Computed values

[r2SCAN with spin–orbit coupling] Cs2PtC2 [P-3m1, #164] (remark: The undoped crystal's own electrons and holes change the coefficient by 10 μV/K or more up to 10¹⁸ per cm³ at 900 K, and the second set's often at heavier doping and lower temperature too. Those values hang on the gap, and on giving electrons and holes the same relaxation time. r2SCAN usually makes a gap too narrow. HSE06 gives these bands a gap of 1.53 eV): undoped Seebeck coefficient with scattering by density of states (600 K) = -677 μV/K, undoped Seebeck coefficient with scattering by density of states (900 K) = -367 μV/K